SrPbGeO$_{4}$ (P2$_{1}$2$_{1}$2$_{1}$); r2SCAN (remark: signs depend on the cell's orientation); piezoelectric stress coefficient (e14): 0.24 C/m²; piezoelectric stress coefficient (e25): 0.11 C/m²; piezoelectric stress coefficient (e36): 0.37 C/m²
BaSiO3 (P212121); r2SCAN (remark: signs depend on the cell's orientation); piezoelectric stress coefficient (e14): 0.04 C/m²; piezoelectric stress coefficient (e25): -0.02 C/m²; piezoelectric stress coefficient (e36): 0.35 C/m²
SrBi$_{3}$Fe$_{3}$TiO$_{12}$ (R3); r2SCAN+U and HSE06 (remark: signs depend on the cell's orientation); piezoelectric stress coefficient (e11): 0.19 C/m²; piezoelectric stress coefficient (e14): 0.11 C/m²; piezoelectric stress coefficient (e15): -3.29 C/m²; piezoelectric stress coefficient (e22): 0.99 C/m²; piezoelectric stress coefficient (e31): -2.37 C/m²; piezoelectric stress coefficient (e33): -3.54 C/m²
Cd$_{2}$Zn$_{2}$TeSe$_{3}$ (C2); r2SCAN+rVV10 and r2SCAN (remark: signs depend on the cell's orientation); piezoelectric stress coefficient (e14): -0.06 C/m²; piezoelectric stress coefficient (e16): 0.11 C/m²; piezoelectric stress coefficient (e21): 0.12 C/m²; piezoelectric stress coefficient (e22): 0.02 C/m²; piezoelectric stress coefficient (e23): -0.09 C/m²; piezoelectric stress coefficient (e25): -0.07 C/m²
HgZn3S4 (P-43m); r2SCAN (remark: signs depend on the cell's orientation); piezoelectric stress coefficient (e14): 0.30 C/m²
Ag2CdSiTe3Se (Cm); r2SCAN+rVV10 and r2SCAN (remark: signs depend on the cell's orientation); piezoelectric stress coefficient (e11): 0.06 C/m²; piezoelectric stress coefficient (e12): -0.06 C/m²; piezoelectric stress coefficient (e13): -0.02 C/m²; piezoelectric stress coefficient (e15): -0.15 C/m²; piezoelectric stress coefficient (e24): 0.13 C/m²; piezoelectric stress coefficient (e26): 0.02 C/m²
AgInTeS (Cc); r2SCAN+rVV10 and r2SCAN (remark: signs depend on the cell's orientation); piezoelectric stress coefficient (e11): -0.03 C/m²; piezoelectric stress coefficient (e12): 0.07 C/m²; piezoelectric stress coefficient (e13): 0.05 C/m²; piezoelectric stress coefficient (e15): -0.23 C/m²; piezoelectric stress coefficient (e24): 0.24 C/m²; piezoelectric stress coefficient (e26): 0.05 C/m²
BaSrCu$_{2}$Se$_{2}$F$_{2}$ (P4mm); r2SCAN (remark: signs depend on the cell's orientation); piezoelectric stress coefficient (e15): -0.05 C/m²; piezoelectric stress coefficient (e31): -0.16 C/m²; piezoelectric stress coefficient (e33): -0.01 C/m²
Sn$_{2}$SeS$_{3}$ (Cm); r2SCAN+rVV10 and r2SCAN (remark: signs depend on the cell's orientation); piezoelectric stress coefficient (e11): -0.03 C/m²; piezoelectric stress coefficient (e12): -0.03 C/m²; piezoelectric stress coefficient (e13): 0.03 C/m²; piezoelectric stress coefficient (e15): -0.02 C/m²; piezoelectric stress coefficient (e24): 0.04 C/m²; piezoelectric stress coefficient (e26): -0.06 C/m²
Ba$_{3}$CaMo$_{2}$O$_{9}$ (C2); r2SCAN+U and HSE06 (remark: signs depend on the cell's orientation); piezoelectric stress coefficient (e34): -0.63 C/m²; piezoelectric stress coefficient (e36): -0.13 C/m²
mercuric oxide (P3$_{2}$21); r2SCAN+rVV10 and r2SCAN (remark: signs depend on the cell's orientation); piezoelectric stress coefficient (e11): -0.02 C/m²; piezoelectric stress coefficient (e14): -0.02 C/m²
BaB2O4 (R3c); r2SCAN (remark: signs depend on the cell's orientation); piezoelectric stress coefficient (e15): 0.05 C/m²; piezoelectric stress coefficient (e22): -0.05 C/m²; piezoelectric stress coefficient (e31): 0.12 C/m²; piezoelectric stress coefficient (e33): -0.12 C/m²
Mg$_{2}$Cd$_{3}$Se$_{5}$ (I-4m2); r2SCAN+rVV10 and r2SCAN (remark: signs depend on the cell's orientation); piezoelectric stress coefficient (e15): -0.22 C/m²; piezoelectric stress coefficient (e31): -0.25 C/m²
HgCd$_{2}$S$_{3}$ (Cc); r2SCAN+rVV10 and r2SCAN (remark: signs depend on the cell's orientation); piezoelectric stress coefficient (e31): 0.26 C/m²; piezoelectric stress coefficient (e32): 0.28 C/m²; piezoelectric stress coefficient (e33): -0.54 C/m²; piezoelectric stress coefficient (e35): -0.01 C/m²
LaGaOSe$_{2}$ (Pca2$_{1}$); r2SCAN (remark: signs depend on the cell's orientation); piezoelectric stress coefficient (e15): 0.02 C/m²; piezoelectric stress coefficient (e24): 0.13 C/m²; piezoelectric stress coefficient (e31): 0.13 C/m²; piezoelectric stress coefficient (e32): 0.09 C/m²; piezoelectric stress coefficient (e33): -0.08 C/m²
CuAlGeSe$_{4}$ (I-4); r2SCAN (remark: signs depend on the cell's orientation); piezoelectric stress coefficient (e14): 0.05 C/m²; piezoelectric stress coefficient (e15): 0.05 C/m²; piezoelectric stress coefficient (e31): 0.02 C/m²; piezoelectric stress coefficient (e36): 0.09 C/m²
K$_{2}$CoV$_{2}$O$_{7}$ (P-42$_{1}$m); r2SCAN+U and HSE06 (remark: signs depend on the cell's orientation); piezoelectric stress coefficient (e14): 0.07 C/m²; piezoelectric stress coefficient (e36): -0.08 C/m²
Pd2OF3 (Pm); PBEsol+U (remark: signs depend on the cell's orientation); piezoelectric stress coefficient (e31): -0.10 C/m²; piezoelectric stress coefficient (e32): 0.00 C/m²; piezoelectric stress coefficient (e33): 0.02 C/m²; piezoelectric stress coefficient (e35): 0.14 C/m²
LuBiO$_{3}$ (R3c); r2SCAN (remark: signs depend on the cell's orientation); piezoelectric stress coefficient (e15): -2.28 C/m²; piezoelectric stress coefficient (e22): -1.77 C/m²; piezoelectric stress coefficient (e31): -3.33 C/m²; piezoelectric stress coefficient (e33): -2.30 C/m²
MnV(P2O7)2 (P1); r2SCAN+U and HSE06 (remark: signs depend on the cell's orientation); piezoelectric stress coefficient (e31): -0.22 C/m²; piezoelectric stress coefficient (e32): -0.09 C/m²; piezoelectric stress coefficient (e33): -0.06 C/m²; piezoelectric stress coefficient (e34): 0.01 C/m²; piezoelectric stress coefficient (e35): 0.09 C/m²; piezoelectric stress coefficient (e36): -0.02 C/m²
TmNiBi (F-43m); r2SCAN (remark: signs depend on the cell's orientation); piezoelectric stress coefficient (e14): 0.20 C/m²
ZnGaAlTeSe$_{3}$ (P1); r2SCAN+rVV10 and r2SCAN (remark: signs depend on the cell's orientation); piezoelectric stress coefficient (e31): 0.01 C/m²; piezoelectric stress coefficient (e32): 0.00 C/m²; piezoelectric stress coefficient (e33): 0.00 C/m²; piezoelectric stress coefficient (e34): -0.01 C/m²; piezoelectric stress coefficient (e35): -0.02 C/m²; piezoelectric stress coefficient (e36): 0.09 C/m²
YTiSbO6 (P312); r2SCAN (remark: signs depend on the cell's orientation); piezoelectric stress coefficient (e14): -0.36 C/m²; piezoelectric stress coefficient (e22): 0.03 C/m²
RbPbIO$_{6}$ (P6$_{3}$22); r2SCAN (remark: signs depend on the cell's orientation); piezoelectric stress coefficient (e14): 0.00 C/m²